We ran DFT (PBE) on Fe₂Ge₃RuTi₃ in Ima2 and found that its conventional cell volume is 507.6 Å³ and its number of formula units Z is 4. When Al₃BN₅Sc in R3m is calculated with HSE06 hybrid DFT, the volume of the unit cell (hexagonal axes) is 307.8 Å³ and the number of atoms in the cell is 30.